Calculated properties

## trigonal Cu2FeScO4 (P-3m1, trigonal)
r2SCAN+U results
electron density of states mass: 20 m_e
effective density of conduction states at 300 K: 2.2e+21 per cm³
distance to the next conduction band of its spin: 0.00 eV
hole mass: 3.9 m_e
hole density of states mass: 8.2 m_e
effective density of valence states at 300 K: 5.9e+20 per cm³

## orthorhombic CsAgUTe3 (Cmcm, orthorhombic), evaluated at temperature T = 300 K
r2SCAN+rVV10 results
frequency below which heat is carried in 100 nm grains (50%): 33 cm-1
frequency below which heat is carried in 100 nm grains (90%): 81 cm-1

## σ-Ni2P2O7 (P21/c), (010) surface, 9.8 Å film
HSE06 hybrid DFT results
remark: not the ground state
surface ionization energy: 8.20 eV

## tetragonal La2TcO5 (I4/m, tetragonal)
r2SCAN shifted to the HSE06 gap results
refractive index at long wavelengths: 2.39
electronic permittivity: 5.71
refractive index at 589 nm: 2.59
birefringence at long wavelengths: 0.149
birefringence at 589 nm: 0.092
onset of direct absorption at 1 per μm: 1.96 eV

## (112)-oriented orthorhombic LaYCu2O2Se2 surface (Pmma, orthorhombic), slab: large
the study of adsorption in HSE06+D4 (starting from r2SCAN's structures) results
adsorption energy of CO by HSE06+D4: -0.60 eV

## 3R graphite (carbon), ε_[11-20] = +1.5%, uniaxial
rev-vdW-DF2 results
theoretical band gap: 0.00 eV
observed: unstrained C (diamond, Fd-3m): band gap = 5.47 eV (300 K)

## alpha-NaFeO2-type SrHfN2 (R-3m)
r2SCAN meta-GGA results
formation energy: -1.62 eV/atom

## rhombohedral MgCu8In3 (R3m, rhombohedral)
r2SCAN meta-GGA results
plasma frequency: 6.26 eV
rms Fermi velocity: 8.10 ×10⁵ m/s
resistivity times mean free path: 10.8 ×10⁻¹⁶ Ω m²
lowest plasma frequency: 6.24 eV
highest plasma frequency: 6.29 eV
resistivity times mean free path along best axis: 10.8 ×10⁻¹⁶ Ω m²

## Cr3Si-type Nb3Si, Sb at the Si position, 1 in every 8 substituted
HSE06 hybrid DFT results
density of states within about 0.4 eV of the Fermi level: 0.839 states/eV per atom

## monoclinic AgAuP3 (C2/m, monoclinic)
r2SCAN meta-GGA results
energy above hull: 7 meV/atom
cohesive energy: 3.40 eV/atom
density: 6.76 g/cm³
formation energy with spin-orbit coupling: -0.103 eV/atom

## tetragonal SrRhZn3 (P4/nmm, tetragonal)
r2SCAN meta-GGA results
width of hyperbolic range: 0.00 eV
mean interband ε2 from 800 to 2500 nm: 17

## orthorhombic La2Mg4PdAu (Amm2, orthorhombic)
r2SCAN meta-GGA results
remark: metallic, and in good metals electrons carry most of the heat
bulk over shear modulus: 2.12
longitudinal sound speed: 3.96 km/s
transverse sound speed: 2.13 km/s
mean sound speed: 2.38 km/s
Debye temperature: 245 K
minimum lattice thermal conductivity: 0.55 W/(m K)

## tetragonal Zr2Pt3CuSi4 (P-4m2, tetragonal)
r2SCAN meta-GGA results
elastic constant (C11): 259 GPa
elastic constant (C12): 136 GPa
elastic constant (C13): 143 GPa
elastic constant (C33): 319 GPa
elastic constant (C44): 87.3 GPa
elastic constant (C66): 86.7 GPa

## monoclinic K2Ni2CoO6 (C2/m, monoclinic)
r2SCAN+U results
distance to the next valence band of its spin: 0.30 eV

## tetragonal BaCu2Si2 (I4/mmm, tetragonal)
r2SCAN meta-GGA results
electrons per atom (filled shells, Ba 5p): 6.0
band centre from the Fermi level (filled shells, Ba 5p): -12.79 eV
electrons per atom (filled shells, Cu 3d): 9.7
band centre from the Fermi level (filled shells, Cu 3d): -3.19 eV
electrons per atom (filled shells, Si 3p): 3.4
band centre from the Fermi level (filled shells, Si 3p): -2.58 eV

## tetragonal SrLaAuZn (P4mm, tetragonal)
r2SCAN meta-GGA results
reflectance (450 nm): 51 %
reflectance (550 nm): 64 %
reflectance (633 nm): 63 %
reflectance (650 nm): 64 %